- ZrCoGa (P-62m): r2SCAN, harmonic highest lattice vibrational frequency from the r2SCAN meta-GGA 257 cm-1, lowest r2SCAN vibrational frequency among modes that double the unit cell (negative for an imaginary mode) 74 cm-1, high-to-low edge ratio of the lowest-lying vibrational band gap at the r2SCAN level (1 if no gap opens) 1, volumetric heat capacity at 298 K in the harmonic approximation (r2SCAN) 2.515 MJ/(m³·K)